Task: estimate the r²SCAN result for Na2HgGaF8 in Cmmm.
Answer: quadrupole coupling size (Ga) 33.7 MHz and highest NQR line (Ga) 17.5 MHz

Q: What does r²SCAN give for TiSc2As3 in I4/mmm, #139?
A: The nearest neighbours (Ti–As) is 2.61 Å and the nearest neighbours (Sc–As) is 2.68 Å.

Task: estimate the LDA result for B4PN3 in Imm2, #44.
Answer: hole mass (harmonic mean over directions) 0.710 m_e

Q: What does r²SCAN give for AlCuV2 in P21/m, #11?
A: The volume is 13.2 Å³/atom.